## ordered Cd2Sn0.5Si0.5O4 in F-43m
GGA-PBE results
cell volume V: 749.4 Å³
number of atoms in the cell: 56

## Tl2MgSr in Fm-3m
MACE-MPA-0 (machine-learned potential) results
cell volume V (Z = 4): 467.3 Å³

## Sn2N2S in P6_3/mmc
PET-MAD-S 1.6 (machine-learned potential) results
cell volume V (Z = 2): 149.1 Å³
volume per atom: 14.91 Å³

## Cu2Sr5O8 in I4/mmm
r²SCAN+U results
cell volume V: 424.5 Å³
number of atoms in the cell: 30

## MoCeO4Cl in Pc
GGA-PBEsol results
cell volume V (Z = 4): 419.7 Å³

## Ti4ZrHfN6 in C2/m
MACE-MPA-0 (machine-learned potential) results
cell volume V: 251.1 Å³
number of atoms in the cell: 24
volume per atom: 10.46 Å³

## AgKF4 in C2/m
r²SCAN results
cell volume V (Z = 2): 202.8 Å³
volume per atom: 16.90 Å³

## Bi4NiGa7O18 in P2
PBE+U results
cell volume V (Z = 1): 405.0 Å³
volume per atom: 13.50 Å³

## PtNi2Si4 in C2/m
r²SCAN results
cell volume V: 189.1 Å³
number of atoms in the cell: 14
volume per atom: 13.51 Å³

## CuAuF6 in P2_1/c
SevenNet-0 (machine-learned potential) results
cell volume V: 217.4 Å³
number of atoms in the cell: 16

## ordered Hf0.5Zr0.5O2 in Pmmn
MACE-MPA-0 (machine-learned potential) results
cell volume V: 138.3 Å³
number of atoms in the cell: 12

## C15 Laves phase Pd2Ba
GGA-PBEsol results
cell volume V: 500.1 Å³
number of atoms in the cell: 24
volume per atom: 20.84 Å³

## AgLaOTe in P3m1
MACE-MPA-0 (machine-learned potential) results
cell volume V: 103.8 Å³
number of formula units Z: 1

## Bi2Pd15Ca3 in P-6m2
r²SCAN results
cell volume V (Z = 2): 685.2 Å³

## Zn2C in P63/mmc
PET-MAD-S 1.6 (machine-learned potential) results
cell volume V (Z = 2): 82.50 Å³

## MnHgSSe in R3m
PET-OMat-S (machine-learned potential) results
cell volume V (hexagonal axes, 12 atoms): 285.0 Å³

## InSb in Pnnm
r²SCAN+rVV10 results
cell volume V (Z = 4): 268.8 Å³

## CsThAu4 in R-3m
r²SCAN results
cell volume V (hexagonal axes, 18 atoms): 573.3 Å³

## Na3SbO4 in P2/c
HSE results
cell volume V (Z = 2): 195.4 Å³

## Ba2PI in R-3m
PET-OMat-S (machine-learned potential) results
cell volume V (hexagonal axes): 497.3 Å³
number of formula units Z: 3
volume per atom: 41.45 Å³

## MoWS4 in P-6m2
GFN1-xTB (tight binding) results
remark: doubtful: it relaxed to a cell whose proportions differ from the given one's by over 8%
cell volume V: 103.8 Å³
number of formula units Z: 1

## ZnHgSi2P4 in I-4
r²SCAN+D3(BJ) results
cell volume V: 315.3 Å³
number of formula units Z: 2

## Zr3InN5 in Cmcm
r²SCAN results
cell volume V: 446.4 Å³
number of formula units Z: 4

## NiCaSi2 in Cmcm
SevenNet-l3i5 (machine-learned potential) results
cell volume V: 271.3 Å³
number of formula units Z: 4

## BiSO in I4/mmm
GGA-PBEsol results
cell volume V (12 atoms): 222.3 Å³
volume per atom: 18.52 Å³

## Pt6TiAl in P4/mmm
EAM (force field) results
cell volume V (Z = 1): 122.0 Å³
volume per atom: 15.25 Å³

## AlBNAs in P-6m2
PBE+D4 results
cell volume V (4 atoms): 59.41 Å³
volume per atom: 14.85 Å³

## MoSi2-type Au2Al
SevenNet-l3i5 (machine-learned potential) results
cell volume V (Z = 2): 101.5 Å³
volume per atom: 16.91 Å³

## SrSe2 in C2/c
PBEsol+D3 results
cell volume V: 329.0 Å³
number of atoms in the cell: 12

## LiTlCr2S4 in Imma
GGA-PBE results
cell volume V: 597.8 Å³
number of atoms in the cell: 32
volume per atom: 18.68 Å³

## In2GeTe in P-4m2
r²SCAN+rVV10 results
cell volume V (4 atoms): 128.7 Å³

## VN in I4_1md
GGA-PBEsol results
cell volume V: 66.64 Å³
number of atoms in the cell: 8